Computed values

We ran DFT-PBEsol on orthorhombic Mn4 Ni1 Pd3 (space group Fmmm, no. 69) and found that its volume of the conventional unit cell is 441.3 Å³ and its number of atoms in the cell is 32.

When orthorhombic Nb1 Pt1 Rh1 Ru1 (space group Pmmm, no. 47) is calculated with DFT-PBEsol, the unit-cell volume (4 atoms) is 58.09 Å³.

When cubic O1 Y4 (space group Pm-3m, no. 221) is calculated with optB88-vdW, the unit cell volume is 119.4 Å³, the number of atoms in the cell is 5 and the volume per atom is 23.87 Å³.

We ran AM05 on orthorhombic Co2 O4 Si1 (space group Pnma, no. 62) and found that its volume of the conventional unit cell (Z = 4) is 280.3 Å³ and its volume per atom is 10.01 Å³.